Compound & Space group & Theory & Result \\
\hline
zinc thiogallate & R-3m & r2SCAN+rVV10 & electron effective mass m* 0.23 m0 \\
Ga6Gd & P4/nbm & r2SCAN & electric field gradient Vzz at Gd -3.52 ×10²¹ V/m²; Gd quadrupolar asymmetry parameter ηQ 0.00; magnitude of the Gd quadrupole coupling constant 108 MHz; frequency of the uppermost Gd NQR line 54.1 MHz \\